Formula	Method	Remark	Refractive index at 1550 nm
amorphous As24Sn15Ge7Te54	r²SCAN with HSE06's shift	a learned potential made the glass	4.765
amorphous Ge<sub>28</sub>As<sub>25</sub>Se<sub>26</sub>S<sub>21</sub> (at.%)	r²SCAN with HSE06's shift	a learned potential made the glass	2.935
amorphous As15Se61Te24	r²SCAN with HSE06's shift	-	3.304
amorphous In<sub>5</sub>Ge<sub>8</sub>Te<sub>69</sub>Se<sub>18</sub> (at.%)	r²SCAN with HSE06's shift	-	4.274
amorphous Ge35Se35Te30	r²SCAN with HSE06's shift	a learned potential made the glass	3.393